{"compound": "Ba1 Ga1 O5 Ta1", "space_group": "C2/c", "method": "r2SCAN", "unit cell volume [Å³]": 462.6, "number of formula units Z": 4}
{"compound": "Ba3 Mo2 O7", "space_group": "I4/mmm", "method": "PBEsol", "unit-cell volume (24 atoms) [Å³]": 341.5}
{"compound": "Ti5VGa2", "space_group": "P-4m2", "method": "PBEsol", "unit cell volume [Å³]": 121.8, "number of formula units Z": 1, "volume per atom [Å³]": 15.23}
{"compound": "C2 Ni1 O6 Zn1", "space_group": "R-3", "method": "PBE", "unit cell volume (hexagonal axes, 30 atoms) [Å³]": 285.8, "volume per atom [Å³]": 9.527}
{"compound": "Al1 Ge3 La3", "space_group": "Imm2", "method": "r2SCAN", "unit-cell volume (Z = 2) [Å³]": 360.2}
{"compound": "GdScO3 (gadolinium scandate)", "space_group": "P3m1", "method": "MACE-MPA-0 (machine-learned potential)", "cell volume [Å³]": 64.87, "number of formula units Z": 1}
{"compound": "Au3 Cd2", "space_group": "C2/m", "method": "PET-OMat-S (machine-learned potential)", "unit cell volume [Å³]": 190.7, "number of formula units Z": 2}
{"compound": "As3 Ga7 N2 Sb2", "space_group": "R3m", "method": "r2SCAN", "unit cell volume (hexagonal axes, 42 atoms) [Å³]": 881.9, "volume per atom [Å³]": 21.00}
{"compound": "Ce1 Lu1 Sn6", "space_group": "P4/mmm", "method": "SevenNet-0 (machine-learned potential)", "cell volume V (8 atoms) [Å³]": 209.2}
{"compound": "Al2 As1 O8 V1", "space_group": "F-43m", "method": "PBEsol", "volume of the unit cell [Å³]": 515.0, "number of formula units Z": 4, "volume per atom [Å³]": 10.73}
{"compound": "In1 Rb1 S4 Y2", "space_group": "P-6m2", "method": "LDA", "unit-cell volume (8 atoms) [Å³]": 196.0}
{"compound": "CaCoCrVSe6", "space_group": "P-1", "method": "r2SCAN", "cell volume V [Å³]": 1724, "number of formula units Z": 8, "volume per atom [Å³]": 21.55}